Calculated properties

Task: estimate the DFT-r2SCAN result for the ThGeO (1 3 0) surface (space group Pmmm, No. 47) (remark: on (130), with the saddle 0.29 eV below the gas).
Answer: r2SCAN NH3(g) dissociative chemisorption barrier 0.00 eV